{"formula": "trigonal Cs3RbNa2BiAs", "sg": "#156", "xc": "PET-MAD-S 1.6 (machine-learned potential)", "conventional cell volume (8 atoms) [Å³]": 346.0}
{"formula": "orthorhombic MnPd4Al", "sg": "#65", "xc": "r2SCAN", "unit-cell volume (12 atoms) [Å³]": 175.2}
{"formula": "tetragonal Rb2ZnSiTe4", "sg": "#121", "xc": "HSE06", "cell volume [Å³]": 556.3, "number of formula units Z": 2}
{"formula": "cubic calcium metasilicate perovskite", "sg": "#221", "xc": "MACE-MPA-0 (machine-learned potential)", "unit-cell volume [Å³]": 46.76, "number of formula units Z": 1}